First-principles data

PET-MAD-S 1.6 (machine-learned potential) run on niobium diarsenide in #12 finished: cell volume V (Z = 4) = 220.4 Å³
HSE06 run on ordered In0.5Ga0.5As in #115 finished: cell volume V (8 atoms) = 205.0 Å³, volume per atom = 25.63 Å³
EAM (force field) run on Cu7Al in #10 finished: cell volume V = 99.28 Å³, number of formula units Z = 1, volume per atom = 12.41 Å³
MACE-MPA-0 (machine-learned potential) run on Hf6NO in #143 finished: cell volume V (24 atoms) = 414.7 Å³, volume per atom = 17.28 Å³